crystal, space group, theory, energy relative to the F-43m order [meV/atom]
LiMgPdSn, P4/nmm, PET-OMat-S (machine-learned potential), 55.96